First-principles data

Formula & Space group & Method & Net magnetic moment [μB/formula unit] \\
\hline
LaSc2Ge3 & No. 15 & r²SCAN & 0.00 \\
YAg16Ga8Al7Se32 & I-4 & HSEsol & 0.00 \\
CaLa3Mg5 & No. 164 & r²SCAN & 0.00 \\
Li5Sb & No. 191 & r²SCAN & 0.00 \\
MnAl3N4 & No. 8 & r²SCAN & 4.0 \\
Y3Co4Ni2 & No. 187 & r²SCAN & 1.63 \\
YCo5P3 & No. 63 & r²SCAN & 3.1 \\
LaMg5Pd2 & No. 71 & MS2 & 0.00 \\